Cs3Rb4AgF8 (space group C2/m)
functional: r2SCAN
hull distance: 53 meV/atom
E_coh: 3.54 eV atom⁻¹
ρ: 4.45 g cm⁻³

KNaTl2O2 (space group Cm)
functional: r2SCAN
hull distance: 17 meV/atom
E_coh: 3.04 eV atom⁻¹
ρ: 6.32 g cm⁻³
formation energy E_f calculated with spin–orbit coupling (SOC): -1.048 eV atom⁻¹

C15H13KN2OS2 (space group P-1)
functional: r²SCAN+rVV10
hull distance: 190 meV/atom
E_coh: 4.99 eV atom⁻¹
ρ: 1.54 g cm⁻³

ferric chloride (space group P312)
functional: r²SCAN+U+rVV10
hull distance: 0.0 meV/atom
ρ: 2.91 g cm⁻³
measured: FeCl3 (R-3): density = 2.898 g/cm³ (298 K)

Tl3Ba2UTe6 (space group C2/m)
functional: r²SCAN+rVV10
hull distance: 28 meV/atom
E_coh: 3.79 eV atom⁻¹
ρ: 6.74 g cm⁻³
formation energy E_f calculated with spin–orbit coupling (SOC): -1.053 eV atom⁻¹

BaCaAgF7 (space group P2_1/c)
functional: r2SCAN
hull distance: 48 meV/atom
E_coh: 4.30 eV atom⁻¹
ρ: 4.65 g cm⁻³

AuGaI4 (space group I-4)
functional: r²SCAN+rVV10
hull distance: 28 meV/atom
E_coh: 2.45 eV atom⁻¹
ρ: 5.77 g cm⁻³
formation energy E_f calculated with spin–orbit coupling (SOC): -0.324 eV atom⁻¹

magnesium cyanamide (space group I-42d)
functional: r2SCAN
hull distance: 94 meV/atom
E_coh: 5.39 eV atom⁻¹
ρ: 1.94 g cm⁻³

barium hexafluorogermanate (space group R-3m)
functional: r2SCAN
hull distance: 0.0 meV/atom
E_coh: 4.77 eV atom⁻¹
ρ: 4.87 g cm⁻³
measured: density = 4.56 g/cm³

MnRhPuO6 (space group C2/c)
functional: r²SCAN+U
hull distance: 158 meV/atom
ρ: 8.02 g cm⁻³
formation energy E_f calculated with spin–orbit coupling (SOC): -2.080 eV atom⁻¹

Ca2NbVO6 (space group P-1)
functional: r²SCAN+U
hull distance: 17 meV/atom
ρ: 4.54 g cm⁻³

CuNbS3 (space group Pnma)
functional: r2SCAN
hull distance: 0.0 meV/atom
E_coh: 4.73 eV atom⁻¹
ρ: 4.20 g cm⁻³

TaFePt6 (space group P4/mmm)
functional: r2SCAN
hull distance: 0.0 meV/atom
E_coh: 6.39 eV atom⁻¹
ρ: 19.27 g cm⁻³
formation energy E_f calculated with spin–orbit coupling (SOC): -0.532 eV atom⁻¹

Lu3RuO7 (space group Amm2)
functional: r2SCAN
hull distance: 0.0 meV/atom
E_coh: 6.56 eV atom⁻¹
ρ: 9.10 g cm⁻³

CsYbBr3 (space group Pm-3m)
functional: r²SCAN+rVV10
hull distance: 0.0 meV/atom
E_coh: 3.67 eV atom⁻¹
ρ: 5.02 g cm⁻³
formation energy E_f calculated with spin–orbit coupling (SOC): -2.151 eV atom⁻¹

PdO2 (space group Cmce)
functional: r²SCAN+rVV10
hull distance: 40 meV/atom
E_coh: 3.85 eV atom⁻¹
ρ: 6.65 g cm⁻³
measured: PdO2 (rutile, P42/mnm): density = 7.44 g/cm³ (powder, pycnometric)

K2Ta3Cl9 (space group C2/m)
functional: r²SCAN+rVV10
hull distance: 0.0 meV/atom
E_coh: 4.57 eV atom⁻¹
ρ: 4.51 g cm⁻³
formation energy E_f calculated with spin–orbit coupling (SOC): -1.802 eV atom⁻¹

SrCaMgF6 (space group P-31c)
functional: r2SCAN
hull distance: 79 meV/atom
E_coh: 5.23 eV atom⁻¹
ρ: 3.24 g cm⁻³

C8H6ClF3N2O4 (space group P-1)
functional: r²SCAN+rVV10
hull distance: 521 meV/atom
E_coh: 4.59 eV atom⁻¹
ρ: 1.88 g cm⁻³

BaSc2Si3O10 (space group P2_1/m)
functional: r2SCAN
hull distance: 0.0 meV/atom
E_coh: 6.67 eV atom⁻¹
ρ: 3.93 g cm⁻³

Sc4Hf3O12 (space group P1)
functional: r2SCAN
hull distance: 15 meV/atom
E_coh: 7.46 eV atom⁻¹
ρ: 6.85 g cm⁻³
formation energy E_f calculated with spin–orbit coupling (SOC): -3.814 eV atom⁻¹

Sr3AsBrCl2 (space group P4/mmm)
functional: r²SCAN+rVV10
hull distance: 22 meV/atom
E_coh: 4.15 eV atom⁻¹
ρ: 3.56 g cm⁻³

KNaLa2Br8 (space group P2/m)
functional: r²SCAN+rVV10
hull distance: 100 meV/atom
E_coh: 3.94 eV atom⁻¹
ρ: 3.74 g cm⁻³

C8H4F4O (space group P2_1/c)
functional: r²SCAN+rVV10
hull distance: 281 meV/atom
E_coh: 5.18 eV atom⁻¹
ρ: 1.81 g cm⁻³